First-principles data

1. Rb2NaNpS4 in P2/m: r²SCAN+rVV10 Rb 4p orbital occupancy per atom 6.0, band center ε_4p − E_VBM of occupied Rb states -10.72 eV, Np 6d orbital occupancy per atom 2.5, Np 5f orbital occupancy per atom 3.9, band center ε_5f − E_VBM of occupied Np states -1.12 eV, S 3p orbital occupancy per atom 4.7
2. Sr3Fe2O5 in Cmmm: r²SCAN+U Fe 3d orbital occupancy per atom 6.1, band center ε_3d − E_VBM of occupied Fe states -4.03 eV, O 2p orbital occupancy per atom 5.3, band center ε_2p − E_VBM of occupied O states -2.73 eV
3. AgCuFeF6 in C2/c: r²SCAN+U F 2p orbital occupancy per atom 5.7, band center ε_2p − E_VBM of occupied F states -4.41 eV
4. NaPb2BiSe4 in P2/m: r²SCAN+rVV10 Se 4p orbital occupancy per atom 4.7, band center ε_4p − E_VBM of occupied Se states -2.28 eV
5. Ir2CuGa in Fm-3m: DFT-r2SCAN Ir 5d orbital occupancy per atom 8.1, normalized first moment of the occupied Ir 5d projected density of states about EF -2.74 eV, Cu 3d orbital occupancy per atom 9.6, normalized first moment of the occupied Cu 3d projected density of states about EF -2.73 eV, Ga 4s orbital occupancy per atom 1.2, normalized first moment of the occupied Ga 4s projected density of states about EF -7.68 eV
6. Ti3Ni2Pd2As4 in Pm: DFT-r2SCAN As 4s orbital occupancy per atom 1.6, normalized first moment of the occupied As 4s projected density of states about EF -12.22 eV, As 4p orbital occupancy per atom 3.8, normalized first moment of the occupied As 4p projected density of states about EF -4.36 eV
7. Sc3Ru2PdSn3 in P-62m: DFT-r2SCAN Sc 3d orbital occupancy per atom 1.8, normalized first moment of the occupied Sc 3d projected density of states about EF -1.88 eV, Ru 4d orbital occupancy per atom 7.6, normalized first moment of the occupied Ru 4d projected density of states about EF -1.77 eV, Pd 4d orbital occupancy per atom 9.3, normalized first moment of the occupied Pd 4d projected density of states about EF -3.85 eV
8. LaRh2As2 in C2/m: DFT-r2SCAN La 5d orbital occupancy per atom 2.0, normalized first moment of the occupied La 5d projected density of states about EF -2.95 eV, La 4f orbital occupancy per atom 0.2, normalized first moment of the occupied La 4f projected density of states about EF -2.04 eV, Rh 4d orbital occupancy per atom 8.3, normalized first moment of the occupied Rh 4d projected density of states about EF -2.90 eV
9. Sc5Si2Bi2 in Cmce: DFT-r2SCAN Sc 3d orbital occupancy per atom 1.9, normalized first moment of the occupied Sc 3d projected density of states about EF -2.05 eV, Si 3p orbital occupancy per atom 3.3, normalized first moment of the occupied Si 3p projected density of states about EF -2.79 eV, Bi 6s orbital occupancy per atom 1.7, normalized first moment of the occupied Bi 6s projected density of states about EF -11.40 eV
10. La3Ni2Si2N3 in I4/mmm: DFT-r2SCAN La 5d orbital occupancy per atom 1.6, normalized first moment of the occupied La 5d projected density of states about EF -2.79 eV, La 4f orbital occupancy per atom 0.2, normalized first moment of the occupied La 4f projected density of states about EF -2.27 eV, Ni 3d orbital occupancy per atom 8.9, normalized first moment of the occupied Ni 3d projected density of states about EF -2.44 eV
11. Ba5Co5O13F in Cc: r²SCAN+U Ba 5p orbital occupancy per atom 5.9, band center ε_5p − E_VBM of occupied Ba states -11.01 eV, Co 3d orbital occupancy per atom 6.8, band center ε_3d − E_VBM of occupied Co states -4.48 eV, O 2p orbital occupancy per atom 5.2, band center ε_2p − E_VBM of occupied O states -2.52 eV
12. CaLa2ZrO6 in R-3: DFT-r2SCAN O 2p orbital occupancy per atom 4.9, band center ε_2p − E_VBM of occupied O states -1.46 eV
13. La4IrPt3 in Pmm2: DFT-r2SCAN La 5d orbital occupancy per atom 2.1, normalized first moment of the occupied La 5d projected density of states about EF -2.74 eV, La 4f orbital occupancy per atom 0.2, normalized first moment of the occupied La 4f projected density of states about EF -2.35 eV, Ir 5d orbital occupancy per atom 8.1, normalized first moment of the occupied Ir 5d projected density of states about EF -2.20 eV
14. Bi4O5F2 in P-1: DFT-r2SCAN F 2p orbital occupancy per atom 5.6, band center ε_2p − E_VBM of occupied F states -4.28 eV
15. HfCoAl in P-62m: DFT-r2SCAN Hf 5d orbital occupancy per atom 3.1, normalized first moment of the occupied Hf 5d projected density of states about EF -2.36 eV, Co 3d orbital occupancy per atom 7.9, normalized first moment of the occupied Co 3d projected density of states about EF -1.96 eV, Al 3p orbital occupancy per atom 2.4, normalized first moment of the occupied Al 3p projected density of states about EF -3.05 eV
16. Ta4FeAs in P4/mcc: DFT-r2SCAN Ta 5d orbital occupancy per atom 4.0, normalized first moment of the occupied Ta 5d projected density of states about EF -2.37 eV, Fe 3d orbital occupancy per atom 6.8, normalized first moment of the occupied Fe 3d projected density of states about EF -2.14 eV, As 4s orbital occupancy per atom 1.5, normalized first moment of the occupied As 4s projected density of states about EF -12.72 eV
17. Tl3Ca2USe6 in C2/m: r²SCAN+rVV10 Se 4p orbital occupancy per atom 4.7, band center ε_4p − E_VBM of occupied Se states -1.81 eV
18. AgICl2 in C2/m: r²SCAN+rVV10 Ag 4d orbital occupancy per atom 9.9, band center ε_4d − E_VBM of occupied Ag states -2.65 eV, I 5p orbital occupancy per atom 4.8, band center ε_5p − E_VBM of occupied I states -1.99 eV, Cl 3p orbital occupancy per atom 5.4, band center ε_3p − E_VBM of occupied Cl states -3.81 eV
19. SrCuPS4 in I-4: r²SCAN+rVV10 Cu 3d orbital occupancy per atom 9.7, band center ε_3d − E_VBM of occupied Cu states -1.73 eV, P 3p orbital occupancy per atom 2.9, S 3p orbital occupancy per atom 4.8, band center ε_3p − E_VBM of occupied S states -3.23 eV
20. Ba2Pd4AgSn3 in P-4m2: DFT-r2SCAN Ba 5p orbital occupancy per atom 6.0, normalized first moment of the occupied Ba 5p projected density of states about EF -13.50 eV, Pd 4d orbital occupancy per atom 9.4, normalized first moment of the occupied Pd 4d projected density of states about EF -2.94 eV, Ag 4d orbital occupancy per atom 9.9, normalized first moment of the occupied Ag 4d projected density of states about EF -4.58 eV
21. Y6Fe2Zn in Immm: DFT-r2SCAN Y 4d orbital occupancy per atom 2.2, normalized first moment of the occupied Y 4d projected density of states about EF -1.28 eV, Fe 3d orbital occupancy per atom 6.8, normalized first moment of the occupied Fe 3d projected density of states about EF -2.20 eV, Zn 3d orbital occupancy per atom 9.9, normalized first moment of the occupied Zn 3d projected density of states about EF -6.90 eV
22. ordered Ta0.5Nb0.5GeAs in P4mm: DFT-r2SCAN Ge 4p orbital occupancy per atom 2.7, As 4s orbital occupancy per atom 1.6, normalized first moment of the occupied As 4s projected density of states about EF -11.54 eV, As 4p orbital occupancy per atom 3.5, normalized first moment of the occupied As 4p projected density of states about EF -3.78 eV
23. Ba4GaIr2O10 in Cmc21: DFT-r2SCAN Ir 5d orbital occupancy per atom 6.6, band center ε_5d − E_VBM of occupied Ir states -4.22 eV, O 2p orbital occupancy per atom 5.0, band center ε_2p − E_VBM of occupied O states -3.34 eV
24. RbRhIrSb2 in I-4m2: r²SCAN+rVV10 Rb 4p orbital occupancy per atom 6.0, normalized first moment of the occupied Rb 4p projected density of states about EF -12.70 eV, Rh 4d orbital occupancy per atom 8.4, normalized first moment of the occupied Rh 4d projected density of states about EF -3.00 eV, Ir 5d orbital occupancy per atom 8.2, normalized first moment of the occupied Ir 5d projected density of states about EF -3.23 eV
25. Zr5CdPb3 in P63/mcm: DFT-r2SCAN Pb 6p orbital occupancy per atom 3.0, normalized first moment of the occupied Pb 6p projected density of states about EF -2.54 eV
26. Dy2MgSi2 in P4/mbm: DFT-r2SCAN Dy 5d orbital occupancy per atom 2.4, normalized first moment of the occupied Dy 5d projected density of states about EF -2.12 eV, Si 3p orbital occupancy per atom 3.2, normalized first moment of the occupied Si 3p projected density of states about EF -2.64 eV
27. AuSnGeAs in R3m: r²SCAN+rVV10 Ge 4s orbital occupancy per atom 1.5, normalized first moment of the occupied Ge 4s projected density of states about EF -9.27 eV, Ge 4p orbital occupancy per atom 2.5, normalized first moment of the occupied Ge 4p projected density of states about EF -4.39 eV, As 4s orbital occupancy per atom 1.6, normalized first moment of the occupied As 4s projected density of states about EF -11.97 eV
28. Ba2PaVO6 in Fm-3m: DFT-r2SCAN Ba 5p orbital occupancy per atom 5.9, band center ε_5p − E_VBM of occupied Ba states -13.02 eV, Pa 6d orbital occupancy per atom 1.7, band center ε_6d − E_VBM of occupied Pa states -4.88 eV, Pa 5f orbital occupancy per atom 1.6, band center ε_5f − E_VBM of occupied Pa states -3.81 eV
29. Y11Sn10 in I4/mmm: DFT-r2SCAN Y 4d orbital occupancy per atom 2.0, normalized first moment of the occupied Y 4d projected density of states about EF -2.07 eV, Sn 5s orbital occupancy per atom 1.4, normalized first moment of the occupied Sn 5s projected density of states about EF -7.60 eV, Sn 5p orbital occupancy per atom 3.0, normalized first moment of the occupied Sn 5p projected density of states about EF -2.36 eV
30. Zr6GeAs3P2 in C2/m: DFT-r2SCAN Zr 4d orbital occupancy per atom 3.1, normalized first moment of the occupied Zr 4d projected density of states about EF -3.21 eV, Ge 4s orbital occupancy per atom 1.4, normalized first moment of the occupied Ge 4s projected density of states about EF -9.16 eV, Ge 4p orbital occupancy per atom 3.1, normalized first moment of the occupied Ge 4p projected density of states about EF -2.82 eV
31. La4Rh3Ge in Pmm2: DFT-r2SCAN La 5d orbital occupancy per atom 2.1, normalized first moment of the occupied La 5d projected density of states about EF -2.11 eV, La 4f orbital occupancy per atom 0.2, normalized first moment of the occupied La 4f projected density of states about EF -1.75 eV, Rh 4d orbital occupancy per atom 8.4, normalized first moment of the occupied Rh 4d projected density of states about EF -2.33 eV
32. Ba2IrBiN in P4/mmm: r²SCAN+rVV10 Bi 6p orbital occupancy per atom 4.3, normalized first moment of the occupied Bi 6p projected density of states about EF -1.58 eV, N 2p orbital occupancy per atom 4.2, normalized first moment of the occupied N 2p projected density of states about EF -4.68 eV